YCuO3 (Pbcm) by DFT-r2SCAN -> hole Fröhlich coupling constant 1.60, binding energy E_pol of a hole polaron 85 meV, hole-polaron mass m_pol 1.7 mₑ, mean energy of the longitudinal polar phonons 52 meV
Ta2FePtSn2 (I-42d) by DFT-r2SCAN -> hole Fröhlich coupling constant 0.512, binding energy E_pol of a hole polaron 17 meV, mean energy of the longitudinal polar phonons 32 meV
MgZrNi2Sb2 (I-42d) by DFT-r2SCAN -> hole Fröhlich coupling constant 0.140, binding energy E_pol of a hole polaron 4.4 meV, hole-polaron mass m_pol 0.36 mₑ, mean energy of the longitudinal polar phonons 31 meV